LiSb3O4I2 (P1) by r²SCAN → magnetic moment 0.00 μB/formula unit
Pt3Cd (I4/mmm) by r²SCAN → net moment 0.00 μB/formula unit
Mg4Nb2O9 (P-3c1) by r2SCANh → total spin moment 0.00 μB per formula unit
Co2AlRu3Cu2 (I4mm) by GGA-PBEsol (remark: another spin order may be lower) → magnetic moment 2.30 μB per formula unit
Ba3Er4O9 (R32) by r²SCAN (remark: 4f moments left out) → total magnetic moment 0.00 μB/formula unit
Sm6MgGe2S14 (P3) by r²SCAN (remark: 4f moments left out) → magnetic moment 0.00 μB/formula unit
KFe5CrS7 (Cm) by r²SCAN → net moment 0.00 μB/formula unit
AcGaAlH (P3m1) by r²SCAN → total magnetic moment per formula unit 0.00 μB
Ni3Pd (P-3m1) by GGA-PBEsol (remark: another spin order may be lower) → magnetic moment 2.21 μB per formula unit
triclinic CuWO4 (P-1) by r2SCAN+D4 (remark: in its own antiferromagnetic order) → total spin moment 0.00 μB/formula unit
LiGaSe2 (Pmc21) by rev-vdW-DF2 → total magnetic moment 0.00 μB per formula unit
Y2CoTiO6 (P21/c) by r2SCAN+U → total spin moment 0.00 μB per formula unit